DFT results

Compound & Space group & System & Functional & Remark & Result \\
\hline
MgTi3V5O16 & P1 & - & r²SCAN+U & - & elastic tensor component C24 -1.5 GPa; elastic tensor component C25 3.5 GPa; elastic tensor component C26 -5.7 GPa; elastic tensor component C34 -2.5 GPa; elastic tensor component C35 -4.5 GPa; elastic tensor component C36 -2.5 GPa \\
Sc3NiPt2In3 & P-62m & - & r²SCAN & - & magnitude of the Ni quadrupole coupling constant 13.1 MHz; frequency of the uppermost Ni NQR line 6.57 MHz; electric field gradient (EFG) Vzz at indium nuclei 6.05 ×10²¹ V/m²; EFG asymmetry parameter η at the In site 0.13; magnitude of the In quadrupole coupling constant 113 MHz; frequency of the uppermost In NQR line 18.8 MHz \\
ordered Hg₀.₅Zn₀.₅Se & Cm & - & Stillinger-Weber (force field) & - & G_VRH 22.47 GPa; Young's modulus (Voigt–Reuss–Hill average) 59.75 GPa; ν (Hill average) 0.329; longitudinal sound speed in the polycrystalline material 3.564 km s⁻¹; polycrystalline transverse sound velocity 1.798 km s⁻¹; Debye characteristic temperature from elastic data 204.4 K \\
ordered Sr₀.₂₅Ca₀.₇₅Ag & P3m1 & - & r²SCAN & - & stiffness matrix element C33 25.22 GPa; stiffness matrix element C44 9.86 GPa; ν (Hill average) 0.329; longitudinal sound speed in the polycrystalline material 3.120 km s⁻¹; polycrystalline transverse sound velocity 1.576 km s⁻¹; Debye characteristic temperature from elastic data 164.6 K \\
bixbyite In2O3 & Ia-3 & Sn on In's site next to a vacancy of In & HSE06 & the host may rearrange around Sn_In–v_In(+2); shallow levels aren't counted & upper limit of the stable charge-state range 2 e \\
TlBiZn2Cl8 & R-3 & - & HSE06 & - & calculated Eg 4.44 eV \\
CsCdPuTe₃ & Cmcm & - & r²SCAN+rVV10 & - & average net Bader charge per Cs atom 0.79 e; average net Bader charge per Cd atom 0.47 e; average net Bader charge per Pu atom 1.60 e; average net Bader charge per Te atom -0.95 e \\
Zr₈Bi & I4/mmm & - & r²SCAN & - & absorption cross section per unit volume of a small sphere in water from 400 to 700 nm 14 μm²/μm³; absorption cross section per unit volume of a small sphere in water from 700 to 1350 nm 4.4 μm²/μm³ \\